DFT results

compound, space group, functional, unit cell volume [Å³], number of formula units Z
manganese palladium sulfide (MnPd5S), P4/mmm, r2SCAN, 106.3, 1